compound & space group & method & result \\
\hline
cubic Sc$_{2}$OsPt & Fm$\bar{3}$m & r2SCAN meta-GGA & cell volume V (16 atoms) 269.9 Å³ \\
Mg2HfTiRh4 & P4/mmm & r2SCAN meta-GGA & cell volume V 121.3 Å³; number of formula units Z 1 \\
orthorhombic ZrAu$_{4}$ & Pnma & EAM (force field) & cell volume V (20 atoms) 376.2 Å³ \\
Co3RhPt2Al8 & Cm & HSE06 hybrid DFT & cell volume V 381.9 Å³; number of atoms in the cell 28 \\
trigonal CsSnPBr$_{6}$ & P312 & PET-OMat-S (machine-learned potential) & cell volume V (Z = 1) 378.5 Å³; volume per atom 42.05 Å³ \\
WC-type MoN & P-6m2 & DFT-LDA & cell volume V 19.61 Å³; number of formula units Z 1 \\
triclinic Na$_{13}$Ni$_{7}$O$_{20}$ & P$\bar{1}$ & r²SCAN+U & cell volume V (Z = 1) 400.4 Å³; volume per atom 10.01 Å³ \\
Mg2SnS4 & I-42m & PET-MAD-S 1.6+D3(BJ) (machine-learned potential) & cell volume V 346.3 Å³; number of atoms in the cell 14 \\
tetragonal Fe$_{6}$BeGa & P4/mmm & GGA-PBEsol & cell volume V (Z = 1) 86.00 Å³ \\
Hf4CN2 & I-4m2 & r2SCAN meta-GGA & cell volume V (14 atoms) 189.8 Å³ \\
trigonal Sn$_{7}$Si$_{5}$ & P3m1 & GFN1-xTB (tight binding) & cell volume V (12 atoms) 338.6 Å³ \\
tetragonal SnGeO$_{4}$ & P$\bar{4}$2$_{1}$m & GGA-PBE & cell volume V 136.4 Å³; number of formula units Z 2 \\
tetragonal CaNi$_{2}$SiAs & I4mm & PET-OMat-S (machine-learned potential) & cell volume V (Z = 2) 158.7 Å³; volume per atom 15.87 Å³ \\
tetragonal Mn$_{2}$Pt$_{10}$AsP & I4/mmm & SevenNet-l3i5 (machine-learned potential) & cell volume V 440.1 Å³; number of formula units Z 2 \\
tetragonal WAlGe & I4mm & r2SCAN meta-GGA & cell volume V (Z = 2) 89.92 Å³ \\
CdVO3 & Cmmm & GGA-PBEsol & cell volume V 321.0 Å³; number of formula units Z 4 \\
InN & - & rev-vdW-DF2 & cell volume V (4 atoms) 63.33 Å³; volume per atom 15.83 Å³ \\
triclinic CuGaGeP$_{3}$ & P$\bar{1}$ & r²SCAN+rVV10 & cell volume V (72 atoms) 1355 Å³ \\
rhombohedral ZrC & R3m & PET-MAD-S 1.6 (machine-learned potential) & cell volume V (hexagonal axes) 162.1 Å³; number of atoms in the cell 12; volume per atom 13.51 Å³ \\
HfTiSn2S8 & P3m1 & rev-vdW-DF2 & cell volume V 261.5 Å³; number of atoms in the cell 12 \\
orthorhombic BaMg$_{2}$P$_{2}$ & Pnma & HSEsol & cell volume V 474.2 Å³; number of formula units Z 4; volume per atom 23.71 Å³ \\
tetragonal perovskite PbTiO$_{3}$ & - & r²SCAN0 & cell volume V (5 atoms) 65.20 Å³ \\
β-BiAsO$_{4}$ & - & SCAN+rVV10 & cell volume V (Z = 4) 302.4 Å³ \\
monoclinic Zr$_{2}$MoO$_{7}$ & P2$_{1}$/c & r²SCAN+rVV10 & cell volume V 476.0 Å³; number of atoms in the cell 40 \\
hexagonal Mo$_{2}$Al$_{3}$B$_{10}$ & P6/mmm & GGA-PBEsol & cell volume V (15 atoms) 127.6 Å³; volume per atom 8.510 Å³ \\
Ti2Co & I4/mmm & GGA-PBEsol & cell volume V (Z = 2) 82.44 Å³; volume per atom 13.74 Å³ \\
orthorhombic PdPt$_{5}$B$_{2}$ & Immm & r2SCAN meta-GGA & cell volume V 216.0 Å³; number of atoms in the cell 16; volume per atom 13.50 Å³ \\
tetragonal Au$_{3}$Mg & I4/mmm & OFR2 & cell volume V (8 atoms) 135.5 Å³ \\
orthorhombic Ag$_{7}$Mg & Fmmm & HSE06 hybrid DFT & cell volume V (Z = 4) 569.5 Å³ \\
tetragonal CoNiPt$_{6}$ & P4/mmm & r2SCAN meta-GGA & cell volume V (Z = 1) 115.0 Å³ \\
Ru2IrCuAl2 & P4/mmm & r2SCAN meta-GGA & cell volume V (6 atoms) 78.77 Å³; volume per atom 13.13 Å³ \\
rhombohedral B$_{5}$AlN$_{4}$P$_{2}$ & R3 & r2SCAN meta-GGA & cell volume V (hexagonal axes, Z = 3) 322.3 Å³ \\